First-principles data

Crystal, Functional, Remark, Result
monoclinic HfS3(001)/tetragonal ZrO2(100) junction, r2SCAN+rVV10, -, work of separation 0.593 J/m²; shortest distance across 2.93 Å; interface dipole -0.707 eV
trigonal CaMg2As2(0001)/monoclinic LuNbO4(010) junction, r2SCAN+rVV10, -, work of separation 0.66 J/m²; shortest distance across 2.10 Å; interface dipole -0.29 eV
Pa-3 SrN2O6(100) on R-3m Ba2NF(10-14), r2SCAN+rVV10, -, work of separation 0.432 J/m²; shortest distance across 2.89 Å; interface dipole 2.14 eV
tetragonal MnGa(001)/cubic HoAs(100) junction, r2SCAN+rVV10, -, work of separation 2.09 J/m²; shortest distance across 2.83 Å
monoclinic BiScO3(010)/cubic ZnSe(110) junction, r2SCAN+rVV10, -, work of separation 0.660 J/m²; shortest distance across 1.93 Å
trigonal PtSe2(0001)/cubic ScAl3(111) junction, r2SCAN+rVV10, -, work of separation 0.968 J/m²; shortest distance across 2.56 Å; contact potential 0.589 eV
orthorhombic GdScO3(110)/tetragonal SrCu2O2(100) junction, r2SCAN+rVV10, -, work of separation 1.57 J/m²; shortest distance across 1.89 Å; interface dipole -0.65 eV
tetragonal TaP(101)/trigonal BaZnO2(10-10) junction, r2SCAN+rVV10, this method failed a lab check: work of separation, work of separation 2.23 J/m²
monoclinic Ta6S(001)/hexagonal Pt2B(0001) junction, r2SCAN+rVV10, -, work of separation 5.59 J/m²; shortest distance across 2.66 Å; contact potential -1.74 eV
orthorhombic PtSi(100)/cubic CoSi(111) junction, r2SCAN+rVV10, -, work of separation 3.90 J/m²; shortest distance across 2.24 Å; contact potential 0.0140 eV
monoclinic MoTe2(001)/cubic Ir(111) junction, r2SCAN+rVV10, -, work of separation 1.67 J/m²; shortest distance across 2.63 Å; contact potential -0.806 eV
hexagonal CuScO2(10-10)/orthorhombic PtF4(110) junction, r2SCAN+rVV10, -, work of separation 1.31 J/m²; shortest distance across 2.01 Å; interface dipole -3.04 eV
tetragonal Ta2Ni(110)/cubic Au(111) junction, r2SCAN+rVV10, -, work of separation 4.13 J/m²; shortest distance across 2.74 Å; contact potential -1.32 eV
tetragonal ZnSb2O6(100)/monoclinic NiWO4(010) junction, r2SCAN+rVV10, -, work of separation 0.83 J/m²; shortest distance across 1.93 Å; interface dipole 0.83 eV
orthorhombic Ni2Si(101)/orthorhombic CoB(110) junction, r2SCAN+rVV10, -, work of separation 4.33 J/m²; shortest distance across 1.90 Å; contact potential -0.495 eV
cubic GaSb(110)/monoclinic PbTi3O7(100) junction, r2SCAN+rVV10, -, work of separation 0.43 J/m²; shortest distance across 1.88 Å; interface dipole 0.94 eV
tetragonal InGaAs2(112) [zincblende (110)]/tetragonal MnF2(100) junction, r2SCAN+rVV10, -, work of separation 0.383 J/m²; shortest distance across 2.34 Å; interface dipole -0.372 eV
hexagonal Tl(10-10)/tetragonal Si3Ge(210) [diamond structure (310)] junction, r2SCAN+rVV10, this method failed a lab check: work of separation, work of separation 1.36 J/m²
hexagonal Hf2S(10-10)/orthorhombic SrGa2Te4(010) junction, r2SCAN+rVV10, this method failed a lab check: work of separation, work of separation 1.05 J/m²
cubic PbTiO3(100)/tetragonal BaTiO3(100) junction, r2SCAN+rVV10, -, work of separation 2.62 J/m²; shortest distance across 1.99 Å; interface dipole 3.10 eV
"cubic LiBr(100)/cubic Ge(100) junction, coincidence cell 3", r2SCAN+rVV10, -, work of separation 0.374 J/m²; shortest distance across 2.63 Å; interface dipole -0.789 eV
cubic ErNiSb(100)/tetragonal CuPN2(101) junction, r2SCAN+rVV10, -, work of separation 2.77 J/m²; shortest distance across 1.99 Å; interface dipole -1.27 eV
orthorhombic Ag3PS4(100)/cubic MgO(100) junction, r2SCAN+rVV10, -, work of separation 0.509 J/m²; shortest distance across 2.33 Å; interface dipole 0.660 eV
tetragonal CuAl2(101)/cubic Rh2P(100) junction, r2SCAN+rVV10, -, work of separation 4.87 J/m²; shortest distance across 2.42 Å; contact potential -0.0571 eV